La$_3$BiTe$_2$ [Immm] by r2SCAN+rVV10 -> imaginary part of the dielectric constant due to interband transitions at 3 eV 7.2, imaginary part of the dielectric constant due to interband transitions at 5 eV 10
Ba$_2$PdNbO$_6$ [Fm$\bar{3}$m] by DFT (r2SCAN) -> imaginary part of the dielectric constant due to interband transitions at 3 eV 1.4, imaginary part of the dielectric constant due to interband transitions at 5 eV 5.9
Ti$_5$ZnAl$_2$ [I4/mmm] by DFT (r2SCAN) -> imaginary part of the dielectric constant due to interband transitions at 3 eV 15, imaginary part of the dielectric constant due to interband transitions at 5 eV 7.0
Ag$_5$Al$_4$ [C2/m] by DFT (r2SCAN) -> imaginary part of the dielectric constant due to interband transitions at 3 eV 12, imaginary part of the dielectric constant due to interband transitions at 5 eV 2.9
La$_3$MgCo [C2/m] by DFT (r2SCAN) -> imaginary part of the dielectric constant due to interband transitions at 0.5 eV 94, imaginary part of the dielectric constant due to interband transitions at 0.75 eV 58, imaginary part of the dielectric constant due to interband transitions at 1 eV 43, imaginary part of the dielectric constant due to interband transitions at 1.25 eV 32, imaginary part of the dielectric constant due to interband transitions at 1.5 eV 25, imaginary part of the dielectric constant due to interband transitions at 2 eV 21
Sc2Co3Ir [R-3m] by DFT (r2SCAN) -> imaginary part of the dielectric constant due to interband transitions at 3 eV 14, imaginary part of the dielectric constant due to interband transitions at 5 eV 8.4
La$_6$As$_3$P$_2$O [C2/m] by r2SCAN+rVV10 -> imaginary part of the dielectric constant due to interband transitions at 0.5 eV 1.0, imaginary part of the dielectric constant due to interband transitions at 0.75 eV 0.31, imaginary part of the dielectric constant due to interband transitions at 1 eV 0.46, imaginary part of the dielectric constant due to interband transitions at 1.25 eV 2.5, imaginary part of the dielectric constant due to interband transitions at 1.5 eV 5.6, imaginary part of the dielectric constant due to interband transitions at 2 eV 7.7
La$_2$TlGe$_2$ [P4/mbm] by DFT (r2SCAN) -> imaginary part of the dielectric constant due to interband transitions at 0.5 eV 15, imaginary part of the dielectric constant due to interband transitions at 0.75 eV 21, imaginary part of the dielectric constant due to interband transitions at 1 eV 28, imaginary part of the dielectric constant due to interband transitions at 1.25 eV 35, imaginary part of the dielectric constant due to interband transitions at 1.5 eV 26, imaginary part of the dielectric constant due to interband transitions at 2 eV 22
FeNiAu$_2$ [P4mm] by DFT (r2SCAN) -> imaginary part of the dielectric constant due to interband transitions at 0.5 eV 48, imaginary part of the dielectric constant due to interband transitions at 0.75 eV 53, imaginary part of the dielectric constant due to interband transitions at 1 eV 34, imaginary part of the dielectric constant due to interband transitions at 1.25 eV 24, imaginary part of the dielectric constant due to interband transitions at 1.5 eV 20, imaginary part of the dielectric constant due to interband transitions at 2 eV 16
Mg$_8$Cu$_2$Au [C2/m] by DFT (r2SCAN) -> imaginary part of the dielectric constant due to interband transitions at 3 eV 5.6, imaginary part of the dielectric constant due to interband transitions at 5 eV 1.7
Nb$_2$CuSn [P4/mmm] by DFT (r2SCAN) -> imaginary part of the dielectric constant due to interband transitions at 0.5 eV 82, imaginary part of the dielectric constant due to interband transitions at 0.75 eV 41, imaginary part of the dielectric constant due to interband transitions at 1 eV 27, imaginary part of the dielectric constant due to interband transitions at 1.25 eV 23, imaginary part of the dielectric constant due to interband transitions at 1.5 eV 21, imaginary part of the dielectric constant due to interband transitions at 2 eV 16
Ti2RhPd2 [Cmcm] by DFT (r2SCAN) -> imaginary part of the dielectric constant due to interband transitions at 0.5 eV 72, imaginary part of the dielectric constant due to interband transitions at 0.75 eV 36, imaginary part of the dielectric constant due to interband transitions at 1 eV 15, imaginary part of the dielectric constant due to interband transitions at 1.25 eV 11, imaginary part of the dielectric constant due to interband transitions at 1.5 eV 11, imaginary part of the dielectric constant due to interband transitions at 2 eV 18
Sc$_2$Ag$_2$C [R$\bar{3}$m] by DFT (r2SCAN) -> imaginary part of the dielectric constant due to interband transitions at 3 eV 6.9, imaginary part of the dielectric constant due to interband transitions at 5 eV 5.7
Sc$_2$PtSn [P4/mmm] by DFT (r2SCAN) -> imaginary part of the dielectric constant due to interband transitions at 3 eV 12, imaginary part of the dielectric constant due to interband transitions at 5 eV 13
MgZn$_4$Ge [F$\bar{4}$3m] by DFT (r2SCAN) -> imaginary part of the dielectric constant due to interband transitions at 3 eV 11, imaginary part of the dielectric constant due to interband transitions at 5 eV 2.0
SrZn$_2$Ga$_2$ [I4/mmm] by DFT (r2SCAN) -> imaginary part of the dielectric constant due to interband transitions at 0.5 eV 33, imaginary part of the dielectric constant due to interband transitions at 0.75 eV 20, imaginary part of the dielectric constant due to interband transitions at 1 eV 13, imaginary part of the dielectric constant due to interband transitions at 1.25 eV 13, imaginary part of the dielectric constant due to interband transitions at 1.5 eV 14, imaginary part of the dielectric constant due to interband transitions at 2 eV 12